YCuTe2 (No. 12); HSE06; unit cell volume (Z = 4) 450.1 Å³; volume per atom 28.13 Å³
WIr2Zn (No. 123); r2SCAN; unit cell volume 57.12 Å³; number of atoms in the cell 4; volume per atom 14.28 Å³
Sc2InN3 (I4/mmm); PBE; unit cell volume 143.7 Å³; number of formula units Z 2; volume per atom 11.98 Å³
Ca2Co3Ag (R-3m); MACE-MPA-0 (machine-learned potential); unit cell volume (hexagonal axes, 18 atoms) 311.9 Å³; volume per atom 17.33 Å³
Ca2AlTaO6 (No. 14); r2SCANh; unit cell volume 220.0 Å³; number of formula units Z 2; volume per atom 11.00 Å³
AgO2 (P42/mnm); PBE; unit cell volume 72.24 Å³; number of atoms in the cell 6
Pd6Cu (No. 12); EAM (force field); unit cell volume (14 atoms) 201.3 Å³
BaMgAu2Zn2 (P-3m1); PBEsol; unit cell volume (6 atoms) 131.2 Å³
ZrTi3Bi2P2 (No. 156); LDA; unit cell volume 148.3 Å³; number of formula units Z 1
β-PbO2; LDA; unit cell volume 82.59 Å³; number of formula units Z 2
In5Ga2P3Bi4 (No. 160); PBEsol; unit cell volume (hexagonal axes, 42 atoms) 1283 Å³; volume per atom 30.55 Å³
AlGa3Sb4O16 (No. 5); r2SCAN; unit cell volume (48 atoms) 502.7 Å³; volume per atom 10.47 Å³